According to DFT-r2SCAN, GaZn<sub>2</sub>Ti<sub>5</sub> (I4/mmm, no. 139) has a unit cell volume of 253.8 Å³ and a number of formula units Z of 2. At the MACE-MPA-0 (machine-learned potential) level, HfGe<sub>2</sub>TiO<sub>8</sub> (C222, no. 21) shows a cell volume (24 atoms) of 287.8 Å³ and a volume per atom of 11.99 Å³. According to GFN1-xTB (tight binding), Pb3CdSe4 (P4/mmm) has a unit cell volume (8 atoms) of 206.4 Å³ and a volume per atom of 25.80 Å³. At the DFT-r2SCAN level, IrRh<sub>3</sub>Na<sub>4</sub>S<sub>8</sub> (R-3m, no. 166) shows a volume of the conventional unit cell (hexagonal axes, Z = 3) of 848.6 Å³ and a volume per atom of 17.68 Å³.